Calculated properties

With RPBE, we obtain for chromium(III) oxide chloride (CrOCl) (Pmmn) (remark: it relaxed far from the starting structure; from a calculation that gave no moduli) an elastic stiffness coefficient c11 of 131 GPa, an elastic stiffness coefficient c12 of 26.1 GPa, an elastic stiffness coefficient c13 of 0.9 GPa, an elastic stiffness coefficient c33 of 2.7 GPa, an elastic stiffness coefficient c44 of 0.2 GPa and an elastic stiffness coefficient c66 of 44.5 GPa.
With EAM (force field), we obtain for FeSi-type PtAl an elastic stiffness coefficient c11 of 134.4 GPa, an elastic stiffness coefficient c12 of 153.5 GPa and an elastic stiffness coefficient c44 of 20.16 GPa.
Calculations on Ba2LuAgO4 (P4/mmm) with MACE-MPA-0+D3(BJ) (machine-learned potential) yield an elastic stiffness coefficient c11 of 168.1 GPa, an elastic stiffness coefficient c12 of 36.87 GPa, an elastic stiffness coefficient c13 of 35.16 GPa, an elastic stiffness coefficient c33 of 192.8 GPa and an elastic stiffness coefficient c44 of -1.47 GPa.
Calculations on Re3B (rhenium boride) (Cmcm) with r²SCAN+D4 (remark: from a calculation that gave no moduli) yield an elastic stiffness coefficient c11 of 630 GPa, an elastic stiffness coefficient c12 of 284 GPa, an elastic stiffness coefficient c13 of 282 GPa, an elastic stiffness coefficient c33 of 607 GPa, an elastic stiffness coefficient c44 of -16.0 GPa and an elastic stiffness coefficient c66 of 246 GPa.
Calculations on intermetallic YMn2Ga4 (I4/mmm) with PET-OMat-S (machine-learned potential) yield an elastic stiffness coefficient c11 of 145.5 GPa, an elastic stiffness coefficient c12 of 61.14 GPa, an elastic stiffness coefficient c13 of -23.33 GPa, an elastic stiffness coefficient c33 of -8.10 GPa and an elastic stiffness coefficient c44 of 42.64 GPa.
With PBEsol, we obtain for LuSbO4 (I41/a) (remark: doubtful: the cell is unstable against strain in DFT) an elastic stiffness coefficient c11 of 284.9 GPa, an elastic stiffness coefficient c12 of 137.9 GPa, an elastic stiffness coefficient c13 of 77.17 GPa, an elastic stiffness coefficient c33 of 231.5 GPa and an elastic stiffness coefficient c44 of 25.90 GPa.
Calculations on HgAt (Fm-3m) with LDA (remark: doubtful: the cell is unstable against strain in DFT) yield an elastic stiffness coefficient c11 of 31.96 GPa, an elastic stiffness coefficient c12 of 38.58 GPa and an elastic stiffness coefficient c44 of 4.64 GPa.
Calculations on Ca2ZrTiN4 (P4mm) with PET-MAD-S 1.6 (machine-learned potential) yield an elastic stiffness coefficient c11 of 126.3 GPa, an elastic stiffness coefficient c12 of 147.9 GPa, an elastic stiffness coefficient c13 of 88.80 GPa, an elastic stiffness coefficient c33 of 199.5 GPa and an elastic stiffness coefficient c44 of 56.07 GPa.
Calculations on intermetallic La3Ru2NiSn3 (P-62m) with r2SCAN (remark: doubtful: the cell is unstable against strain in DFT) yield an elastic stiffness coefficient c11 of 91.10 GPa, an elastic stiffness coefficient c12 of 128.7 GPa, an elastic stiffness coefficient c13 of 69.17 GPa, an elastic stiffness coefficient c33 of 151.7 GPa and an elastic stiffness coefficient c44 of 44.51 GPa.